When IrRu4V5 [P4/mmm] is calculated with r2SCAN, the nearest-neighbour bond length d(V–Ru) is 2.53 Å and the nearest-neighbour bond length d(V–Ir) is 2.68 Å. When AlInTi4C2 [P-6m2] is calculated with r2SCAN, the nearest-neighbour bond length d(Ti–C) is 2.10 Å, the nearest-neighbour bond length d(Ti–Al) is 2.89 Å and the nearest-neighbour bond length d(Ti–In) is 3.02 Å. We ran r2SCAN on AlY3 [Immm] and found that its nearest-neighbour bond length d(Y–Al) is 3.09 Å. When GaPd6 [R-3m] is calculated with r2SCAN, the nearest-neighbour bond length d(Pd–Ga) is 2.59 Å and the smallest palladium–palladium separation d_min is 2.61 Å. When IrRuKO6 [P312] is calculated with r2SCAN, the nearest-neighbour bond length d(Ir–O) is 1.92 Å, the nearest-neighbour bond length d(Ru–O) is 1.93 Å and the nearest-neighbour bond length d(K–O) is 2.74 Å. We ran r2SCAN on Ga2Sc6C [P4/mmm] and found that its nearest-neighbour bond length d(Sc–C) is 2.20 Å and its nearest-neighbour bond length d(Sc–Ga) is 3.11 Å. We ran r2SCAN on La12In3Al [P4/mmm] and found that its nearest-neighbour bond length d(La–Al) is 3.52 Å, its smallest lanthanum–lanthanum separation d_min is 3.52 Å and its nearest-neighbour bond length d(La–In) is 3.57 Å. We ran r²SCAN+U on Mn3GdBa4O12 [R-3m] and found that its nearest-neighbour bond length d(Mn–O) is 1.83 Å, its nearest-neighbour bond length d(Gd–O) is 2.22 Å and its nearest-neighbour bond length d(Ba–O) is 2.83 Å. When BiNbTi6 [Amm2] is calculated with r2SCAN, the smallest titanium–titanium separation d_min is 2.74 Å, the nearest-neighbour bond length d(Ti–Nb) is 2.76 Å and the nearest-neighbour bond length d(Ti–Bi) is 2.90 Å. We ran r2SCAN on Cu2KCs2F7 [I4/mmm] and found that its nearest-neighbour bond length d(Cu–F) is 1.91 Å, its nearest-neighbour bond length d(K–F) is 2.82 Å and its nearest-neighbour bond length d(Cs–F) is 2.99 Å. When SrB2Se4 [R-3] is calculated with r²SCAN+rVV10, the nearest-neighbour bond length d(B–Se) is 1.93 Å and the nearest-neighbour bond length d(Sr–Se) is 3.13 Å. When PtAg3I2Br6 [C2/m] is calculated with r²SCAN+rVV10, the nearest-neighbour bond length d(Pt–Br) is 2.49 Å, the nearest-neighbour bond length d(Ag–I) is 2.77 Å and the nearest-neighbour bond length d(Ag–Br) is 2.84 Å.